Simulation summary

formula	functional	remark	result
film of TiN(001) on MnP-structured PtSi(111)	r2SCAN+rVV10	-	ideal work of separation (W_sep) 1.68 J/m²; W_adh (upper limit 2 × metal surface energy) 1.68 J/m²; equilibrium wetting angle θeq 93 deg; vertical distance across the interface 1.90 angstrom
orthorhombic RuB2(001) on a cubic ZrO2(111) substrate, coincidence cell 2	r2SCAN+rVV10	this method failed a lab check: work of separation	separation work 1.33 J/m²
I4/mcm CsN3(100) on P-31m CaSb2O6(10-11)	r2SCAN+rVV10	-	separation work 0.72 J/m²; minimum interfacial distance 2.19 angstrom; interfacial dipole shift -1.65 eV
Cmcm NiB(111) on P63/mmc MnTe(10-12)	r2SCAN+rVV10	this method failed a lab check: work of separation	separation work 1.14 J/m²
MgCu2-type ScNi2(111) on an orthorhombic IrSi(101) substrate	r2SCAN+rVV10	-	separation work 4.13 J/m²; minimum interfacial distance 2.14 angstrom; V_CPD -0.468 eV
I4/mmm WSi2(001) on Pm-3m RuAl(110), fit 2	r2SCAN+rVV10	-	separation work 4.33 J/m²; minimum interfacial distance 2.25 angstrom; V_CPD -0.212 eV
cubic PbF2(110) on a tetragonal HgCdTe2(100) [zincblende (110)] substrate	r2SCAN+rVV10	-	separation work 0.249 J/m²; minimum interfacial distance 2.23 angstrom; interfacial dipole shift -0.782 eV
P-4m2 AlInP2(100) [zincblende (110)] on F-43m InP(110)	r2SCAN+rVV10	-	separation work 1.94 J/m²; minimum interfacial distance 2.38 angstrom; interfacial dipole shift 0.147 eV
Pnma PdSi(111) on P63/mmc CuS(0001)	r2SCAN+rVV10	-	separation work 1.50 J/m²; minimum interfacial distance 2.32 angstrom; V_CPD 1.09 eV
La(111) on Ta2Si(101) (CuAl2 structure)	r2SCAN+rVV10	-	ideal work of separation (W_sep) 3.04 J/m²; W_adh (upper limit 2 × metal surface energy) 1.70 J/m²; equilibrium wetting angle θeq 0 deg; vertical distance across the interface 2.31 angstrom
cubic MgAl2O4(111) on an orthorhombic AlGaN2(100) [wurtzite (11-20)] substrate	r2SCAN+rVV10	-	separation work 2.33 J/m²; minimum interfacial distance 1.79 angstrom; interfacial dipole shift -0.888 eV
film of Ag(001) on Ta-terminated ε-Fe2N-structured Ta2N(0001)	r2SCAN+rVV10	-	ideal work of separation (W_sep) 3.25 J/m²; W_adh (upper limit 2 × metal surface energy) 2.59 J/m²; equilibrium wetting angle θeq 0 deg; vertical distance across the interface 2.25 angstrom
Im-3m Li(110) on Fm-3m Co2FeSi(111), fit 3	r2SCAN+rVV10	-	separation work 2.37 J/m²; minimum interfacial distance 2.53 angstrom; V_CPD -1.80 eV
orthorhombic BaCu2S2(101) on a tetragonal Pr2O2Te(101) substrate	r2SCAN+rVV10	-	separation work 1.08 J/m²; minimum interfacial distance 2.58 angstrom; interfacial dipole shift 1.87 eV
cubic Mo3Si(100) on a cubic SrS(100) substrate	r2SCAN+rVV10	this method failed a lab check: work of separation	separation work 0.978 J/m²
tetragonal CoPt(001) on a cubic TiN(100) substrate	r2SCAN+rVV10	-	separation work 2.91 J/m²; minimum interfacial distance 1.91 angstrom; V_CPD 1.69 eV